Simulation summary

Formula  Space group  System  Theory  Remark  Result  experiment
UNH  R-3m, rhombohedral  -  r²SCAN  -  μ_U 1.56 μ_B; μ_N -0.12 μ_B  -
WLa2N4  Fddd, orthorhombic  valence-band holes  r2SCAN with spin–orbit coupling  -  Seebeck coefficient at 900 K and a carrier concentration of 1e+18 cm⁻³ 814 μV/K; Seebeck coefficient at 900 K and a carrier concentration of 1e+19 cm⁻³ 616 μV/K; Seebeck coefficient at 900 K and a carrier concentration of 1e+20 cm⁻³ 418 μV/K; Seebeck coefficient at 900 K and a carrier concentration of 1e+21 cm⁻³ 224 μV/K  -
FeMgK2Cl6  C2/m, monoclinic  -  r2SCAN+U shifted to the HSE06 gap  -  RI (long-wavelength limit) 1.71; high-frequency dielectric constant 2.94; real part of the complex refractive index at 589 nm 1.74; long-wavelength birefringence 0.014; optical birefringence at 589 nm 0.017; Abbe value 40  -
CsGaHfCl6  P-31c  -  r2SCAN+rVV10  -  ΔE(VB1–VB2) 0.00 eV  -
TiTaNb2C4  P2/m  -  r²SCAN  -  Ti–C nearest-neighbor distance 2.20 angstrom; Ta–C nearest-neighbor distance 2.21 angstrom; Nb–C nearest-neighbor distance 2.23 angstrom  -
Ta2Co5NiAl4  I4/mmm  -  HSE06  -  formation energy per atom -0.3 eV/atom  -
Zn4Zr3Mg  I4/mmm, tetragonal  -  anisotropic Eliashberg theory in r2SCAN  -  r2SCAN superconducting critical temperature from the anisotropic Eliashberg equations 0.0 K  -
Pt2IrRh  P4/nmm, tetragonal  -  r²SCAN  -  mean atoms-in-molecules (AIM) charge on Rh 0.23 e; mean atoms-in-molecules (AIM) charge on Ir 0.06 e; mean atoms-in-molecules (AIM) charge on Pt -0.14 e  -
K2NpMoO6  I4/mmm  -  r2SCAN+U  -  principal component of the electric field gradient at the potassium site 0.106 ×10²¹ V/m²; K quadrupolar asymmetry parameter η_Q 0.00; magnitude of e²qQ/h at the K site 0.155 MHz; highest K NQR frequency 0.077 MHz; principal component of the electric field gradient at the molybdenum site -6.55 ×10²¹ V/m²; Mo quadrupolar asymmetry parameter η_Q 0.00  -
γ-manganous sulfide  P6_3mc, hexagonal  at 1 GPa  HSE06  not the ground state  largest atomic spin magnetic moment 4.509 μ_B  MnS (wurtzite, P63mc) at ambient pressure: ordered moment 5 μB (for Mn)
N-diniobium pentoxide  C2/m, monoclinic  CB electrons  r2SCAN with spin–orbit coupling  -  peak thermoelectric power factor per relaxation time at 300 K 3.8 ×10¹⁰ W/(m K² s); peak thermoelectric power factor per relaxation time at 600 K 8.0 ×10¹⁰ W/(m K² s); peak thermoelectric power factor per relaxation time at 900 K 12 ×10¹⁰ W/(m K² s)  -
TiGeO4  Cmmm  on the lattice of HfGeO4  PET-OMAD-S (machine-learned potential)  without LO-TO splitting  highest phonon wavenumber at q = 0 (without LO–TO splitting) 683 cm-1  -
RbBiSiS4  P21/c  -  HSE06  -  high-frequency dielectric constant 5.41; refractive index 2.33; birefringence 0.482; normal-incidence reflectivity from ε_∞ 0.159; optical polarizability 26.1 Å³ per formula unit  -
melt-quenched amorphous Al25Hf12.5O62.5 (at.%)  -  In replacing Hf, mean over sites  HSE06  this method missed its lab check; a learned potential made the glass; often inside a band  vertical (Franck–Condon) -2 → -3 transition level above the VBM 5.81 eV; -2 → -3 charge transition level below the conduction band bottom, atoms fixed in the relaxed structure of charge state -2 -0.08 eV  -
RhNiFeTa  Pmmm, orthorhombic  -  r²SCAN  -  ħω_p 3.85 eV; √⟨v_F²⟩ 4.77 ×10⁵ m/s; interconnect figure of merit ρλ 18.1 ×10⁻¹⁶ Ω m²; min. plasma freq. 3.84 eV; maximum plasma energy ħω_p 3.87 eV; figure of merit ρλ along the optimal transport axis 16.8 ×10⁻¹⁶ Ω m²  -
ScYO4  Cm, monoclinic  -1% biaxial strain in the (010) plane  PBEsol  -  lowest ω_opt(Γ) (< 0 if imaginary) 166.2 cm-1; average ε_∞ 4.600; n_∞ (orientational average) 2.145  -
Mn2BaPAs  I4mm, tetragonal  -  LDA  -  mean density of states in a window of roughly ±0.2 eV centred on E_F 0.680 states/eV per atom; spin polarization near E_F -29.70 %; largest atomic spin magnetic moment 1.419 μ_B  -
spinel Zn2SnO4  Fd-3m  -  r²SCAN  -  lowest ω_opt(Γ) (< 0 if imaginary) 113.8 cm-1  -
HgMgTe (Hg fraction 0.743)  F-43m, cubic  random solid solution  r2SCAN+rVV10  -  atomic volume 34 Å³ per atom  -
ScFe3O6  C2/c, monoclinic  -  HSE06  -  calculated direct gap E_g^dir 3.50 eV; density 4.55 g/cm³; ΔE vs. competing phases 50 meV/atom  -
PtRu3La2  R-3m, rhombohedral  -  PBEsol  -  lowest ω_opt(Γ) (< 0 if imaginary) 82.93 cm-1  -
Fd-3m Si(100) on P-4m2 InGaAs2(001) [zincblende (100)]  -  -  r2SCAN+rVV10  -  shortest distance across the interface 2.35 angstrom  -
Ga4NiDy  Cmcm, orthorhombic  -  r²SCAN  -  ε_1 at 633 nm -3.2; optical dielectric constant (imaginary part, 633 nm) 27  -
In2Pd5  Pnma, orthorhombic  -  r²SCAN  -  4d orbital population per Pd atom (occupied states) 9.4; normalized first moment of the occupied Pd 4d projected density of states about E_F -2.65 eV; 5s orbital population per In atom (occupied states) 1.1; normalized first moment of the occupied In 5s projected density of states about E_F -6.07 eV; 5p orbital population per In atom (occupied states) 1.9; normalized first moment of the occupied In 5p projected density of states about E_F -3.71 eV  -
TaAgRb2S4  Fddd, orthorhombic  -  r2SCAN+rVV10  -  hole mass along the a-axis 0.88 mₑ; effective hole mass parallel to b 2.5 mₑ; c-axis hole effective mass 5.8 mₑ  -
Pd2Ca2Sb  C2/c, monoclinic  -  r²SCAN  -  Pd–Sb nearest-neighbor distance 2.71 angstrom; Ca–Pd nearest-neighbor distance 2.99 angstrom  -
Mo3VSe8  P-6m2, hexagonal  at 300 K  r2SCAN+rVV10  -  phononic part of the thermal conductivity for heat flow along the crystallographic a axis 43 W/(m K); b-direction phonon thermal conductivity k_ph 43 W/(m K); phonon thermal conductivity parallel to c 1.3 W/(m K)  -
Pd4CaSi4  P4_2/nmc, tetragonal  -  r²SCAN  -  CIE 1976 lightness 79; redness (a*) -2; CIELAB b* (+ yellow, − blue) 3; metric chroma C*_ab 4  -
MoCrLa2O8  C2, monoclinic  +2% uniaxial strain along [001]  r²SCAN  -  lowest ω_opt(Γ) (< 0 if imaginary) 78.88 cm-1  -
RaNa2Cl4  Cmcm, orthorhombic  -  r2SCAN+rVV10  -  E above hull 52 meV/atom; cohesive energy 3.76 eV/atom; density 3.71 g/cm³; formation enthalpy with spin-orbit coupling -2.447 eV/atom  -
As2SO6  P2_12_12, orthorhombic  -  r2SCAN+rVV10 and r2SCAN  signs depend on the cell's orientation  piezoelectric constant e14 0.05 C m⁻²; piezoelectric constant e25 -0.12 C m⁻²; piezoelectric constant e36 -0.14 C m⁻²  -
AlAsO3 (aluminium arsenite)  R-3, rhombohedral  CB electrons  HSE06 with spin–orbit coupling  -  peak thermoelectric power factor per relaxation time at 300 K 24 ×10¹⁰ W/(m K² s); peak thermoelectric power factor per relaxation time at 600 K 45 ×10¹⁰ W/(m K² s); peak thermoelectric power factor per relaxation time at 900 K 61 ×10¹⁰ W/(m K² s)  -